Calculated properties

MgHgZn2Te3Se in No. 8 by DFT-PBEsol (remark: doubtful) → ε(0) 12.7
benitoite-type BaTiGe3O9 by DFT-r2SCAN → C11 160 GPa, C12 61.0 GPa, C13 80.0 GPa, C33 203 GPa, C44 44.1 GPa
SrInAlTe4 in No. 125, mobile holes (h⁺) by r2SCAN+SOC (remark: The undoped crystal's own electrons and holes change the coefficient by 10 μV/K or more up to 10¹⁸ per cm³ at 900 K, and the second set's often at heavier doping and lower temperature too. Those values hang on the gap, and on giving electrons and holes the same relaxation time. r2SCAN usually makes a gap too narrow. HSE06 gives these bands a gap of 1.27 eV) → (PF/τ)_max (300 K) 10 ×10¹⁰ W/(m K² s), (PF/τ)_max (600 K) 22 ×10¹⁰ W/(m K² s), (PF/τ)_max (900 K) 30 ×10¹⁰ W/(m K² s)
Ti2InSi in P4/mmm by PBEsol+DMFT → largest long-lived d-shell local moment in the paramagnetic state 0.145 μB, largest instantaneous d-shell magnetic moment 1.629 μB, quasiparticle mass enhancement 1/Z 1.201
Zn2Al3CrO8 in R-3m by DFT-HSE06 → calculated bandgap energy 5.30 eV
RbNp2S4 in P2/m by r2SCAN+rVV10 → first-neighbor distance r(Np–S) 2.71 Å, first-neighbor distance r(Rb–S) 3.36 Å
Zr5Sn3N in No. 193 by DFT-r2SCAN (remark: metallic, and in good metals electrons carry most of the heat) → carrier thermal conductivity at 300 K according to the Wiedemann–Franz law 9.2 W/mK, bulk/shear modulus ratio 1.69, compressional wave velocity 5.43 km/s, transverse elastic wave velocity vt 3.13 km/s, average sound velocity 3.47 km/s, Debye temperature 382 K, amorphous limit of the lattice thermal conductivity 0.89 W/mK
Sc5Rh4Pt in No. 123 by DFT-r2SCAN → V/N 16.8 Å^3/atom